LaPt2Be (No. 63) by r2SCAN -> volume 18.4 Å³ per atom
FeAg (No. 123) by MACE-MPA-0 (machine-learned potential) -> volume 15.1 Å³ per atom